quadruple perovskite NaCu₃V₄O₁₂ by DFT (r2SCAN) → Fermi-level density of states 0.24 per eV per atom
Ca₄PtAu₃ (Pmm2, no. 25) by DFT (r2SCAN) → Fermi-level density of states 0.41 per eV per atom
Y2Zn3 (Fdd2) by DFT (r2SCAN) → Fermi-level density of states 0.87 per eV per atom
LaPdAu4 (P-6m2) by DFT (r2SCAN) → Fermi-level density of states 0.44 per eV per atom
Rh₂CuSi (P4/mmm, no. 123) by DFT (r2SCAN) → Fermi-level density of states 0.37 per eV per atom
Th2Zn17-type Pr₂Fe₁₇ by DFT (r2SCAN) → Fermi-level density of states 0.68 per eV per atom
HfZrO (P2₁/c, no. 14) by DFT (r2SCAN) → Fermi-level density of states 0.30 per eV per atom
CrNi₇As₂Te₂ (I4/mmm, no. 139) by DFT (r2SCAN) → Fermi-level density of states 0.92 per eV per atom
TaAl₇ (Fm-3m, no. 225) by DFT (r2SCAN) → Fermi-level density of states 0.52 per eV per atom
LuRuGe (Pnma) by DFT (r2SCAN) → Fermi-level density of states 0.77 per eV per atom
CaAu3Sn3 (P21/m) by DFT (r2SCAN) → Fermi-level density of states 0.36 per eV per atom
TiRh₆Al₅ (Cmmm, no. 65) by DFT (r2SCAN) → Fermi-level density of states 0.40 per eV per atom